Simulation summary

We ran r²SCAN0 on AgErO<sub>8</sub>W<sub>2</sub> in C2/m and found that its calculated gap between filled and empty levels is 5.430 eV and its largest spin moment on one atom is 2.984 μB.
When Cs replacing Rb in Mo<sub>3</sub>RbS<sub>3</sub> in P6<sub>3</sub>/m (1-in-4 replacement) is calculated with HSE12s (remark: doubtful: the cell isn't fully relaxed), the calculated gap between filled and empty levels is 0.066 eV.
We ran HSE06 on B substituting for Si in Sr2SiCN4 in C2/m (1 in 4) and found that its calculated gap between filled and empty levels is 1.461 eV, its net spin moment of the cell is 1 μB and its largest spin moment on one atom is 0.241 μB.
We ran HSE06 on Ge replacing N in La<sub>4</sub>N<sub>2</sub>Se<sub>3</sub> in C2/c (dopant: Ge, 12.5%) and found that its calculated gap between filled and empty levels is 0.948 eV, its net spin moment of the cell is 1 μB and its largest spin moment on one atom is 0.361 μB.
When C replacing N (site 5 of 5) in ordered Sc<sub>0.625</sub>Al<sub>0.375</sub>N in Pmmm (dopant: C, 12.5%) is calculated with PBEsol, the calculated gap between filled and empty levels is 0.000 eV.
We ran SOGGA on Zr replacing Cu in stannite-type Cu<sub>2</sub>SiTe<sub>4</sub>Zn (1-in-10 replacement) and found that its calculated gap between filled and empty levels is 0.000 eV.
When Pt replacing Ag (next to 3 Te) in ordered RbAgSe<sub>0.5</sub>Te<sub>0.5</sub> in P-6m2 (1-in-8 replacement) is calculated with r²SCAN+rVV10 (remark: doubtful: the moment doesn't fit the electron count, so bands are partly filled on this k-mesh), the calculated gap between filled and empty levels is 0.000 eV.
We ran optPBE-vdW on Al replacing Cd (site 6 of 7) in ordered Mg<sub>0.125</sub>Cd<sub>0.875</sub>S<sub>0.125</sub>Se<sub>0.875</sub> in P3m1 (1-in-21 replacement) and found that its calculated gap between filled and empty levels is 0.000 eV.